With r2SCAN+D4, we obtain for La2CBr2 [P-3m1] a volume of the unit cell (Z = 1) of 143.2 Å³.
Calculations on Zn2Ni6Ge [P-62m] with r2SCAN+rVV10 yield a volume of the unit cell of 101.1 Å³, a number of atoms in the cell of 9 and a volume per atom of 11.23 Å³.
Calculations on NiAg [R-3m] with PBE yield a volume of the unit cell (hexagonal axes, Z = 3) of 86.04 Å³.
Calculations on Rb2PtI6 [Fm-3m] with PBEsol yield a volume of the unit cell of 1378 Å³ and a number of formula units Z of 4.
With PBEsol, we obtain for NiCoIr2Al4 [C2/m] a volume of the unit cell (Z = 2) of 201.7 Å³ and a volume per atom of 12.61 Å³.
Calculations on wurtzite magnesium sulphide [P63mc] with r2SCANh yield a volume of the unit cell of 90.52 Å³ and a number of atoms in the cell of 4.
Calculations on Cd3Cs2N2Se [P6/mmm] with MACE-MPA-0 (machine-learned potential) yield a volume of the unit cell of 288.2 Å³ and a number of formula units Z of 1.
Calculations on AgCsF2 [P4/mmm] with r2SCAN yield a volume of the unit cell (4 atoms) of 85.12 Å³.
Calculations on Ga2Cu3Pd3 [Pmmm] with r2SCAN+SOC yield a volume of the unit cell of 107.2 Å³, a number of formula units Z of 1 and a volume per atom of 13.40 Å³.
Calculations on Ba3O4 [Cmcm] with r2SCAN yield a volume of the unit cell (Z = 4) of 558.0 Å³.
Calculations on WHfK2F12 [Cmmm] with PBE yield a volume of the unit cell (32 atoms) of 615.6 Å³.
Calculations on SrGaSiH [P3m1] with r2SCAN yield a volume of the unit cell of 74.96 Å³, a number of formula units Z of 1 and a volume per atom of 18.74 Å³.
Calculations on Co4Lu2GdLaSi4 [Imm2] with r2SCAN yield a volume of the unit cell of 427.8 Å³, a number of atoms in the cell of 24 and a volume per atom of 17.83 Å³.
Calculations on Ga9Pd3Mg2 [C2/c] with r2SCAN yield a volume of the unit cell of 949.2 Å³, a number of atoms in the cell of 56 and a volume per atom of 16.95 Å³.
With AM05, we obtain for SrMg2Br6 [P-62m] a volume of the unit cell of 241.2 Å³ and a number of atoms in the cell of 9.
With r2SCAN, we obtain for α-W2La2O9 a volume of the unit cell (Z = 2) of 350.7 Å³.
Calculations on Al4CuPtEu2 [Pm] with PBEsol yield a volume of the unit cell of 156.8 Å³, a number of formula units Z of 1 and a volume per atom of 19.60 Å³.
Calculations on AlCoTi4N2 [P-6m2] with PET-OMAD-S (machine-learned potential) yield a volume of the unit cell (8 atoms) of 96.24 Å³.
With r2SCAN, we obtain for AuPtLaAg [R3m] a volume of the unit cell (hexagonal axes, 12 atoms) of 268.2 Å³.
Calculations on Al8Mn2Li [Cm] with r2SCAN yield a volume of the unit cell of 326.3 Å³ and a number of formula units Z of 2.
Calculations on NiCrW2B3 [Cmcm] with r2SCAN+rVV10 yield a volume of the unit cell of 270.5 Å³ and a number of atoms in the cell of 28.
Calculations on manganese thiophosphate [C2/m] with rev-vdW-DF2 yield a volume of the unit cell of 398.6 Å³, a number of formula units Z of 4 and a volume per atom of 19.93 Å³.
With r2SCAN, we obtain for SnGeO3 [R-3c] a volume of the unit cell (hexagonal axes, Z = 12) of 924.6 Å³.
With WC, we obtain for Nb3Ru [Immm] a volume of the unit cell (8 atoms) of 131.4 Å³ and a volume per atom of 16.43 Å³.
Calculations on GaAlIn3N5 [Cm] with vdW-DF-C09 yield a volume of the unit cell of 275.7 Å³, a number of atoms in the cell of 20 and a volume per atom of 13.78 Å³.
With r2SCAN, we obtain for Ga2SiO [I-42d] a volume of the unit cell (Z = 4) of 265.4 Å³.
Calculations on CdZn3Be2Se2S2Te2 [P1] with PBEsol yield a volume of the unit cell of 261.6 Å³ and a number of formula units Z of 1.
Calculations on C14 Mn2Nb with LDA yield a volume of the unit cell of 149.7 Å³ and a number of atoms in the cell of 12.
Calculations on AlPtCoMn [P4/nmm] with r2SCAN yield a volume of the unit cell of 104.5 Å³, a number of formula units Z of 2 and a volume per atom of 13.06 Å³.
Calculations on Sr3BaS4 [Pm-3m] with r2SCANh yield a volume of the unit cell of 233.1 Å³ and a number of formula units Z of 1.
Calculations on orthorhombic barium silicide with r2SCAN yield a volume of the unit cell (24 atoms) of 707.5 Å³.
Calculations on ilmenite-type magnesium metastannate [R-3] with vdW-DF3-opt2 yield a volume of the unit cell (hexagonal axes) of 344.5 Å³ and a number of formula units Z of 6.